| Crystal | Space group | Method | Volume of the conventional unit cell [Å³] | Number of atoms in the cell | Volume per atom [Å³] |
|---|---|---|---|---|---|
| FePt2Ni | P4/mmm | MACE-MPA-0 (machine-learned potential) | 55.12 | 4 | 13.78 |